## SrGaSn (space group P3m1)
PBEsol with the coupling to phonons results
linear specific heat coefficient: 5.85 mJ/(mol K²)

## TbPdCu4 (space group F-43m)
PBEsol with the coupling to phonons results
linear specific heat coefficient: 12.48 mJ/(mol K²)